Simulation summary

crystal, symmetry, functional, result
Bi₂SnS₄, #166, r²SCAN+rVV10, mh (∥ ab) 0.71 mₑ; hole eff. mass (c direction) 0.40 mₑ
LiNbO₃, #62, r²SCAN, "b-axis hole mass mh,b 1.6 mₑ; a-axis hole mass mh,a 4.9 mₑ; hole eff. mass (c direction) 7.4 mₑ"
Mg₂InNbO₆, #146, r²SCAN, mh (∥ ab) 2.1 mₑ; hole eff. mass (c direction) 4.1 mₑ
K₂ZrS₄, #61, r²SCAN+rVV10, "a-axis hole mass mh,a 0.72 mₑ; b-axis hole mass mh,b 20 mₑ; hole eff. mass (c direction) 23 mₑ"
Rb4B9S9, P-1, r²SCAN, hole mass along an axis tilted 11° from [101̄] 3.7 mₑ; hole mass along an axis tilted 24° from [110] 8.5 mₑ
Ga2TeS2, I41md, r²SCAN+rVV10, mh (∥ ab) 2.2 mₑ; hole eff. mass (c direction) 2.7 mₑ
RbK₂OBr, #123, r²SCAN+rVV10, mh (∥ ab) 8.1 mₑ; hole eff. mass (c direction) 0.48 mₑ
Rb₂K₃InPb₈, #166, r²SCAN, mh (∥ ab) 0.11 mₑ; hole eff. mass (c direction) 3.7 mₑ
Cs₃TiOF₅, #107, r²SCAN, mh (∥ ab) 16 mₑ; hole eff. mass (c direction) 1.5 mₑ
C₁₄H₂₀N₆O₈S₂Zn, #2, r²SCAN+rVV10, hole mass along an axis tilted 10° from [101̄] 4.4 mₑ; hole mass along an axis tilted 11° from [101] 4.8 mₑ; effective mass of holes at 7° to the ac-plane normal 49 mₑ
AcCuAsH, #156, r²SCAN, mh (∥ ab) 0.20 mₑ; hole eff. mass (c direction) 0.95 mₑ
CsYCd2Br8, C2/m, r²SCAN+rVV10, "hole mass 15° off the bc-plane normal 1.2 mₑ; hole band mass in a direction inclined at 15° to [001] 5.4 mₑ; b-axis hole mass mh,b 11 mₑ"
Cs₃HSe₂O₈ phase III, -, r²SCAN, "hole band mass in a direction inclined at 7° to [001] 6.4 mₑ; b-axis hole mass mh,b 17 mₑ; hole mass 7° off the bc-plane normal 33 mₑ"
CsNa₂SbCl₆, #146, r²SCAN+rVV10, mh (∥ ab) 15 mₑ; hole eff. mass (c direction) 32 mₑ
NaLiTe, Pnma, r²SCAN+rVV10, "a-axis hole mass mh,a 0.40 mₑ; hole eff. mass (c direction) 1.4 mₑ; b-axis hole mass mh,b 3.2 mₑ"
V4O9, C2/m, r²SCAN+U, "a-axis hole mass mh,a 3.4 mₑ; b-axis hole mass mh,b 19 mₑ"
C3H9AlCl2OSi, P21/c, r²SCAN+rVV10, "a-axis hole mass mh,a 3.2 mₑ; b-axis hole mass mh,b 38 mₑ"
C₆HF₃N₄, #19, r²SCAN+rVV10, "a-axis hole mass mh,a 1.4 mₑ; hole eff. mass (c direction) 26 mₑ; b-axis hole mass mh,b 44 mₑ"
Pb2EuSbO6, R-3, r²SCAN, mh (∥ ab) 2.4 mₑ; hole eff. mass (c direction) 2.5 mₑ
RbIF₂, #166, r²SCAN, mh (∥ ab) 2.3 mₑ; hole eff. mass (c direction) 18 mₑ
C3H4N4O2, P21/c, r²SCAN+rVV10, "b-axis hole mass mh,b 37 mₑ; mh* (2° from c*) 44 mₑ"
Th3AmO8, R-3m, r²SCAN, mh (∥ ab) 2.4 mₑ
C₁₉H₁₅N₃O₃, #2, r²SCAN+rVV10, hole mass along an axis tilted 16° from [110] 9.4 mₑ; hole mass along an axis tilted 9° from [11̄0] 23 mₑ; mh* (18° from c*) 37 mₑ
NaMnPaN3, C2/m, r²SCAN, "b-axis hole mass mh,b 1.1 mₑ; hole mass 3° off the bc-plane normal 3.3 mₑ; hole band mass in a direction inclined at 3° to [001] 12 mₑ"
AsSeCl, #156, r²SCAN+rVV10, mh (∥ ab) 1.0 mₑ; hole eff. mass (c direction) 0.84 mₑ
Y₄MnOSe₆, #186, r²SCAN, mh (∥ ab) 2.2 mₑ; hole eff. mass (c direction) 2.2 mₑ
YCrTeO₆, #163, r²SCAN+U, mh (∥ ab) 4.1 mₑ; hole eff. mass (c direction) 5.9 mₑ
KSn, #142, r²SCAN, mh (∥ ab) 0.63 mₑ; hole eff. mass (c direction) 0.62 mₑ
Li₂HgCdF₆, #8, r²SCAN, effective mass of holes normal to the (100) plane 2.5 mₑ; hole eff. mass (c direction) 28 mₑ
CsFe2SnBr8, P1, r²SCAN+U+rVV10, hole mass along an axis tilted 8° from [110] 17 mₑ; hole mass along an axis tilted 8° from [11̄0] 44 mₑ
Al4GeO8, C2/m, r²SCAN, "mh* (9° from c*) 3.4 mₑ; b-axis hole mass mh,b 4.7 mₑ; mh at 9° to [100] 16 mₑ"
Nd3SbO7, Cmcm, r²SCAN, "b-axis hole mass mh,b 1.1 mₑ; a-axis hole mass mh,a 2.4 mₑ; hole eff. mass (c direction) 5.1 mₑ"